Ti3Zn2Al4 (space group C2/m) was studied in r2SCAN meta-GGA, where its C44 equals 92.3 GPa, its C55 equals 86.4 GPa, its C66 equals 86.9 GPa, its C15 equals -4.0 GPa, its C25 equals -10.2 GPa and its C35 equals -8.8 GPa.
Hf2ON2 (space group P1) was studied in r2SCAN meta-GGA, where its C44 equals 109 GPa, its C55 equals 105 GPa, its C66 equals 106 GPa, its C14 equals -1.6 GPa, its C15 equals -2.6 GPa and its C16 equals -1.6 GPa.
Within r²SCAN+rVV10, C16H4N2S2F6 (space group P-1) is found to have a C45 of -1.3 GPa, a C46 of 0.7 GPa and a C56 of 1.3 GPa.
Within r2SCAN meta-GGA, Ag2PdF4 (space group I4/mmm) is found to have a C11 of 62.9 GPa, a C12 of 42.1 GPa, a C13 of 40.3 GPa, a C33 of 63.6 GPa, a C44 of 3.0 GPa and a C66 of 14.2 GPa.